Simulation summary

| crystal | symmetry | theory | 1D u_rms(Sn) at 298 K (r2SCAN) [Å] |
|---|---|---|---|
| CuSn2As3 | Cc | r2SCAN, harmonic | 0.1028 |